First-principles data

Fe2CrTi2O8 (Pc); r2SCAN+U; unit-cell volume (Z = 2) 268.6 Å³; volume per atom 10.33 Å³
KInS2 (Pna21); PET-OMAD-S+D3(BJ) (machine-learned potential); unit cell volume (16 atoms) 412.8 Å³
tetragonal EuIr4B4 (P42/n, tetragonal); PBE; unit cell volume 234.9 Å³; number of atoms in the cell 18; volume per atom 13.05 Å³
hexagonal Li2BaAu3 (P6/mmm, hexagonal); r2SCAN+rVV10; cell volume 122.3 Å³; number of formula units Z 1; volume per atom 20.39 Å³
tetragonal CoAuF6 (I4/m, tetragonal); r2SCAN+U; volume of the conventional unit cell (16 atoms) 260.5 Å³; volume per atom 16.28 Å³
TaFeGa5 (P4/mmm); PBEsol; conventional cell volume (7 atoms) 105.2 Å³
tetragonal Tl2AlGaS4 (I-42m, tetragonal); HSE06; unit cell volume 408.8 Å³; number of formula units Z 2
orthorhombic In2GaP3 (Imm2, orthorhombic); PBEsol+D3; conventional cell volume (12 atoms) 279.0 Å³; volume per atom 23.25 Å³
tetragonal Ti2VIn (P4/mmm, tetragonal); r2SCAN; unit cell volume (Z = 1) 69.56 Å³; volume per atom 17.39 Å³
orthorhombic Bi12Ga11BO48 (Cmmm, orthorhombic); HSE06; unit cell volume 1655 Å³; number of atoms in the cell 144; volume per atom 11.49 Å³
HfTi2MoN4 (P3m1); PBE; volume of the unit cell 82.16 Å³; number of formula units Z 1
orthorhombic In3AlAsP3 (Pmm2, orthorhombic); r2SCAN; unit cell volume 199.6 Å³; number of formula units Z 1
tetragonal CoPd2 (I4/mmm, tetragonal); r2SCAN; unit-cell volume (6 atoms) 82.68 Å³; volume per atom 13.78 Å³
Ca2Fe2O5 (Pnma); LDA; unit cell volume (36 atoms) 402.5 Å³
monoclinic Nb4Pd (C2/m, monoclinic); PBEsol; cell volume V 168.3 Å³; number of formula units Z 2
tetragonal PTeO3F3 (P41, tetragonal); r2SCAN; volume of the conventional unit cell 579.2 Å³; number of formula units Z 4